{"compound": "V8MoRu2 intermetallic", "space_group": "C2/m, monoclinic", "method": "DFT-r2SCAN", "remark": "metallic, and in good metals electrons carry most of the heat", "B/G": 2.63, "speed of sound (longitudinal) [km s⁻¹]": 6.66, "shear wave velocity [km s⁻¹]": 3.34, "average sound speed v_avg [km s⁻¹]": 3.75, "Debye characteristic temperature [K]": 470, "κ_min [W/(m K)]": 1.3}
{"compound": "Pd2Au intermetallic", "space_group": "Immm, orthorhombic", "method": "DFT-r2SCAN", "Drude plasma energy ħΩ_p [eV]": 6.03, "r.m.s. Fermi speed [×10⁵ m/s]": 4.53, "ρ_0 × λ [×10⁻¹⁶ Ω m²]": 8.23, "plasma frequency along the direction where it is lowest [eV]": 5.78, "maximum plasma energy ħω_p [eV]": 6.18, "ρ × λ (best axis) [×10⁻¹⁶ Ω m²]": 7.00}
{"compound": "NbRuRhPt intermetallic", "space_group": "Pmmm, orthorhombic", "method": "DFT-r2SCAN", "PDOS(E_F) of niobium 4d orbitals per eV per atom of Nb": 0.22, "PDOS(E_F) of ruthenium 4d orbitals per eV per atom of Ru": 0.67, "PDOS(E_F) of rhodium 4d orbitals per eV per atom of Rh": 0.49, "PDOS(E_F) of platinum 5d orbitals per eV per atom of Pt": 0.27}
{"compound": "LaAuSn intermetallic", "space_group": "F-43m, cubic", "system": "600 K", "method": "DFT-r2SCAN", "frequency ω at which the normalized cumulative κ_L of 100 nm grains reaches 50% [cm-1]": 39, "frequency ω at which the normalized cumulative κ_L of 100 nm grains reaches 90% [cm-1]": 129}
{"compound": "ZrSi2 (010)/TiIr3 (100) interface", "method": "r²SCAN+rVV10", "work of separation W_sep [J m-2]": 6.71, "shortest interatomic distance across the interface [Å]": 2.43, "contact potential difference Φ(film) − Φ(substrate) [eV]": 0.23}
{"compound": "WPd6Zn", "space_group": "P4/mmm", "method": "DFT-r2SCAN", "G [GPa]": 86.2, "modulus of elasticity [GPa]": 226, "Poisson ratio": 0.31, "density [g/cm^3]": 12.5, "bulk modulus under hydrostatic loading [GPa]": 199, "universal elastic anisotropy (A_U)": 0.40}
{"compound": "Y2Ni3Si5", "space_group": "Ibam", "method": "DFT-r2SCAN", "ρλ figure of merit along the worst transport axis [×10⁻¹⁶ Ω m²]": 36.0}
{"compound": "cesium thallium hafnium fluoride CsTlHfF6", "space_group": "P312, trigonal", "method": "SCAN", "calculated direct band gap [eV]": 5.661}
{"compound": "rhombohedral AgSbTe2", "method": "r²SCAN with spin–orbit coupling", "remark": "The undoped crystal's own electrons and holes change the coefficient by 10 μV/K or more up to 10²¹ per cm³ at 300 K, up to 10²¹ at 600 K and up to 10²¹ at 900 K, and the second set's often at heavier doping and lower temperature too. Those values hang on the overlap, and on giving electrons and holes the same relaxation time. r2SCAN can close a real gap. HSE06 gives these bands no gap", "S_undoped(300 K) with DOS scattering [uV/K]": -13, "S_undoped(600 K) with DOS scattering [uV/K]": -27, "S_undoped(900 K) with DOS scattering [uV/K]": -30}
{"compound": "Ag3ClF3", "space_group": "P-1", "method": "DFT-r2SCAN", "magnetization M [μB/atom]": 0.00}
{"compound": "Pt (100)/PbF4 (001) interface", "method": "r²SCAN+rVV10", "shortest interatomic distance across the interface [Å]": 2.09, "interfacial dipole shift [eV]": -2.76}
{"compound": "La3PTe2", "space_group": "Immm, orthorhombic", "method": "DFT-r2SCAN", "surface energy of the most stable facet and termination [J m-2]": 0.46, "electron work function for the energetically most favorable surface orientation and termination [eV]": 2.72}
{"compound": "molybdenum cobalt gallium carbide MoCoGaC", "space_group": "P-6m2, hexagonal", "method": "HISS", "V/N [Å^3/atom]": 11.4}
{"compound": "Bi7Ta3O18", "space_group": "P1", "system": "neutral O vacancy, site 1a at 0.74 0.53 0.06, O-rich", "method": "DFT-r2SCAN", "unrelaxed defect formation energy [eV]": 3.45, "ΔM_tot [μB]": 0.0}
{"compound": "magnesium vanadium oxide Mg8V5O16", "space_group": "Cm, monoclinic", "method": "r²SCAN+U", "remark": "the magnetic order is undecided", "maximum local magnetic moment [μB]": 1.53, "μ_0M [T]": 0.20, "E(lowest non-FM order) − E(FM) [meV per magnetic atom]": -10}
{"compound": "NaHfPO5", "space_group": "C2/c", "method": "SevenNet-0+D3(BJ) (machine-learned potential)", "formation energy [eV atom⁻¹]": -2.86}